DFT results

crystal; symmetry; method; bulk modulus [GPa]
monoclinic In2SnSbTe4; P2/m; r²SCAN+rVV10; 45